Calculated properties

Ba₃CrTa₂O₉ [C2/m] / r2SCAN+U / electron effective mass m* parallel to the reciprocal axis a*: 1.0 m₀ / m_e*[010]: 1.5 m₀ / electron effective mass along c: 4.0 m₀
RbBiSnS₃ [P2₁/m] / r2SCAN+rVV10 / m_e*[010]: 0.22 m₀ / conduction-band effective mass at 7° from the c axis: 0.45 m₀ / m_n* at 7° to the bc-plane normal: 2.0 m₀
Na₃Np₂MoN₆ [C2/m] / r2SCAN / m_e*[010]: 0.30 m₀ / a-axis electron effective mass: 0.34 m₀
TbZnB₅O₁₀ [P2₁/c] / r2SCAN / conduction-band effective mass at 9° from the c axis: 0.62 m₀ / m_e*[010]: 0.72 m₀ / m_n* at 9° to the bc-plane normal: 0.82 m₀
La₂PN [P2/c] / r2SCAN / conduction-band effective mass at 3° from the normal to the (001) plane: 0.30 m₀ / electron effective mass at 3° from the a axis: 0.91 m₀ / m_e*[010]: 1.4 m₀
Rb2Tm2ZrS6 [C2/m] / r2SCAN+rVV10 / m_e*[010]: 0.49 m₀ / m_n* at 3° to the bc-plane normal: 0.80 m₀ / conduction-band effective mass at 3° from the c axis: 1.8 m₀
Cs₂PtBr₄Cl₂ [I4/mmm] / r2SCAN+rVV10 / ab-plane effective electron mass: 0.50 m₀ / electron effective mass along c: 1.4 m₀
NaTl3Cr2O8 [P-3m1] / r2SCAN / ab-plane effective electron mass: 1.7 m₀ / electron effective mass along c: 2.9 m₀
SrCu2TiS4 [I222] / r2SCAN / electron effective mass along c: 0.79 m₀ / a-axis electron effective mass: 2.2 m₀ / m_e*[010]: 3.9 m₀
MgCdSe2 [Cm] / r2SCAN+rVV10 / m_n* at 14° to the bc-plane normal: 0.16 m₀ / m_e*[010]: 0.18 m₀ / conduction-band effective mass at 14° from the c axis: 0.19 m₀
Pb5SnSe6 [C2/m] / r2SCAN+rVV10 / m_n* at 16° to the bc-plane normal: 0.15 m₀ / electron effective mass perpendicular to that direction: 0.16 m₀
LaTa₃O₉ [C2/m] / r2SCAN / m_e*[010]: 0.34 m₀ / a-axis electron effective mass: 0.35 m₀ / electron effective mass perpendicular to the ab plane: 36 m₀